DFT results

With r2SCAN, harmonic, at constant volume, we obtain for ordered In0.5Al0.5Sb (space group P-4m2, no. 115) a harmonic heat capacity at 298 K by r2SCAN of 47.0 J/(mol K).

Calculations on Pd5CdSb (space group P4/mmm) with r2SCAN, harmonic, at constant volume yield a harmonic heat capacity at 298 K by r2SCAN of 168.7 J/(mol K).

Calculations on SrCu2SiTe4 (space group I-42m, no. 121) (element: Cu) with r2SCAN+rVV10, harmonic, at constant volume yield a harmonic heat capacity at 298 K by r2SCAN of 190.4 J/(mol K).

In experiments on GeS2 (phase not stated), the heat capacity is 15.702 cal/(mol K) (298 K). With r2SCAN+rVV10, harmonic, at constant volume, we obtain for orthorhombic germanium(IV) sulfide (GeS2) a harmonic heat capacity at 298 K by r2SCAN of 65.4 J/(mol K).

With r2SCAN, harmonic, at constant volume, we obtain for inverse spinel zinc orthostannate (Zn2SnO4) (space group Imma, no. 74) a harmonic heat capacity at 298 K by r2SCAN of 137.2 J/(mol K).

Calculations on ScBe2C2 (space group P-3m1, no. 164) (at: M) with r2SCAN, harmonic, at constant volume yield a harmonic heat capacity at 298 K by r2SCAN of 80.5 J/(mol K).

Calculations on Ag2SiS3 (space group P2_1/c, no. 14) (element: Ag) with r2SCAN, harmonic, at constant volume yield a harmonic heat capacity at 298 K by r2SCAN of 132.6 J/(mol K).

With r2SCAN, harmonic, at constant volume, we obtain for CaRh2O4 (space group Pnma, no. 62) a harmonic heat capacity at 298 K by r2SCAN of 130.9 J/(mol K).

With r2SCAN, harmonic, at constant volume, we obtain for Mg2Ni4SnSb (space group P4/mmm, no. 123) a harmonic heat capacity at 298 K by r2SCAN of 187.2 J/(mol K).

With r2SCAN, harmonic, at constant volume, we obtain for SrLaGa3O7 (space group Cmm2, no. 35) a harmonic heat capacity at 298 K by r2SCAN of 233 J/(mol K).

Calculations on BeSc2Te4 (space group Pnma, no. 62) with r2SCAN+rVV10, harmonic, at constant volume yield a harmonic heat capacity at 298 K by r2SCAN of 162.4 J/(mol K).

Calculations on CaNiO3 (space group Cmcm, no. 63) with r2SCAN, harmonic, at constant volume yield a harmonic heat capacity at 298 K by r2SCAN of 92.0 J/(mol K).